Simulation summary

Formula	Symmetry	Functional	Result
Y2Ti3O9	Pnma	r²SCAN	shear modulus G 101 GPa; tensile modulus 256 GPa; Poisson's ratio σ 0.27; mass density 4.71 g/cm^3; inverse volume compressibility 184 GPa; universal elastic anisotropy index 0.12
Ta3Cr3N	Fd-3m	PBEsol	net spin moment 0.0 Bohr magnetons per atom
FeIrS4	P21/c	r²SCAN	atomic volume 14 Å3/atom
Mg2SnSiP4	I-4	GLLB-SC	calculated E_g (direct) 2.896 eV